| formula | space group | theory | result |
|---|---|---|---|
| ordered Hf0.5Zr0.5N | #123 | r2SCAN meta-GGA | root-mean-square Fermi velocity 10.89 10⁵ m/s; plasma frequency along a 8.99 eV; plasma frequency along b 8.99 eV; plasma frequency along c 9.12 eV |
| Nb3Te2 | #139 | r2SCAN meta-GGA | root-mean-square Fermi velocity 5.65 10⁵ m/s; mean plasma frequency within the layers in r2SCAN 5.06 eV |
| Ba2CdNbO6 | #225 | r2SCAN meta-GGA | root-mean-square Fermi velocity 3.13 10⁵ m/s; plasma frequency along a 2.49 eV; plasma frequency along b 2.49 eV; plasma frequency along c 2.49 eV |
| TaW | #74 | r2SCAN meta-GGA | root-mean-square Fermi velocity 6.44 10⁵ m/s; plasma frequency along a 7.17 eV; plasma frequency along b 6.84 eV; plasma frequency along c 5.43 eV |
| Zn3Sn | #225 | r2SCAN meta-GGA | root-mean-square Fermi velocity 15.26 10⁵ m/s; plasma frequency along a 11.27 eV; plasma frequency along b 11.27 eV; plasma frequency along c 11.27 eV |